At the r2SCAN+SOC level, TeSe2 (space group P-3m1) (remark: The undoped crystal's own electrons and holes change the coefficient by 10 μV/K or more up to 10¹⁹ per cm³ at 300 K, up to 10²⁰ at 600 K and up to 10²⁰ at 900 K, and the second set's often at heavier doping and lower temperature too. Those values hang on the gap, and on giving electrons and holes the same relaxation time. r2SCAN usually makes a gap too narrow. HSE06 gives these bands a gap of 0.15 eV) shows a σa/τ (undoped, 300 K) of 0.42 ×10¹⁸ per Ω m s, a σa/τ (undoped, 600 K) of 2.1 ×10¹⁸ per Ω m s, a σa/τ (undoped, 900 K) of 5.4 ×10¹⁸ per Ω m s, a c-axis electrical conductivity per relaxation time σ/τ of the undoped material at 300 K of 0.38 ×10¹⁸ per Ω m s, a c-axis electrical conductivity per relaxation time σ/τ of the undoped material at 600 K of 1.3 ×10¹⁸ per Ω m s and a c-axis electrical conductivity per relaxation time σ/τ of the undoped material at 900 K of 2.6 ×10¹⁸ per Ω m s.
According to r2SCAN with HSE06 band edges, crystalline Al on amorphous HfSiO4 with 4.5 O/nm² between them (remark: a learned potential made the glass; doubtful) has a barrier height ΦBp of 5.095 eV.
According to optB88-vdW, ZnAu2SiTe4 (space group I-4) has an E_f of -0.1 eV atom⁻¹.
At the r2SCAN with HSE06 band edges level, hydrogen at an interstitial site (H_i) in magnesium ditantalate (space group Pbcn) shows a zero-phonon line energy E_ZPL for capture of a hole by the defect with charge 0 of 4.59 eV, a lattice relaxation energy for hole capture by the 0 charge state of 0.98 eV, a mean energy of the phonons coupled to hole capture by a centre of charge 0 of 83 meV, a lower bound on the Huang–Rhys factor S for hole capture in charge state 0 of 11.8, a classical barrier for nonradiative hole capture in charge state 0 of 3.31 eV and a free-to-bound emission peak (radiative hole capture, initial q = 0) of 3.61 eV.
According to r2SCAN+rVV10, ZrNi2Cu3 intermetallic (space group P6/mmm) has a DOS near EF (about ±0.2 eV) of 0.503 states/eV per atom.
According to r²SCAN, Nb3Mn8Zn intermetallic (space group Cm) has a 4d-projected local density of states at the Fermi level per eV per niobium atom of 0.81, a 3d-projected local density of states at the Fermi level per eV per manganese atom of 0.61 and a 3d-projected local density of states at the Fermi level per eV per zinc atom of 0.016.
At the HSE level, CsNa2Cl3·2H2O (space group C2/c) shows a calculated bandgap of 6.3 eV.
According to BEEF-vdW, a zinc dopant on a silicon site (Zn_Si) in C40 chromium disilicide (site fraction 1/18) (remark: doubtful: the moment doesn't fit the electron count, so bands are partly filled on this k-mesh) has a net spin magnetic moment per cell of 1.19 μ_B and a largest single-site spin moment (m_max) of 0.239 μ_B.
At the GGA-PBEsol level, magnesium zinc telluride (MgZn4Te5) (space group I-4m2) shows a c13 of 37.83 GPa, a c33 of 65.81 GPa, a c44 of 25.40 GPa, a ν (Hill average) of 0.311, a longitudinal wave velocity of the polycrystalline aggregate of 3.737 km s⁻¹ and a polycrystalline shear wave velocity of 1.956 km s⁻¹.
At the HSE level, TaIrPdNi intermetallic (space group I-4m2) shows an average volume per atom of 14 Å3/atom.
At the r²SCAN level, Al2Si2O7 (space group C2/c) shows a calculated bandgap of 6.1 eV.
According to GGA-PBEsol, hafnium oxide (Hf2O) (space group P-3m1) has a DOS near EF (about ±0.4 eV) of 0.276 states/eV per atom.